Simulation summary

| Formula | Functional | Result |
|---|---|---|
| Ba2NF(10-14) (R-3m)/BaS(100) (Fm-3m) stack | r2SCAN+rVV10 | ideal work of separation 0.443 J m⁻²; shortest interatomic distance across the interface 2.82 Å; interface dipole potential step ΔV -0.479 eV |
| Fm-3m Xe(100) on Cm B4C(010) | r2SCAN+rVV10 | ideal work of separation 0.153 J m⁻²; shortest interatomic distance across the interface 3.50 Å; interface dipole potential step ΔV -0.240 eV |
| ZrSe2(0001) (P-3m1)/HfSiO4(101) (I41/amd) stack, coincidence cell 2 | r2SCAN+rVV10 | ideal work of separation 0.504 J m⁻²; shortest interatomic distance across the interface 2.86 Å; interface dipole potential step ΔV -0.407 eV |
| Cmcm ZrSi2(010) on R-3m Bi(01-12) | r2SCAN+rVV10 | ideal work of separation 1.72 J m⁻²; shortest interatomic distance across the interface 2.80 Å; contact potential across the interface 0.17 eV |